{"compound": "AuCu4Pd", "space_group": "F-43m", "method": "PET-OMat-S (machine-learned potential)", "volume [Å^3/atom]": 13.4}
{"compound": "Li₃Ca₂PtO₆", "space_group": "C2/m, #12", "method": "r2SCAN meta-GGA", "volume [Å^3/atom]": 11.2}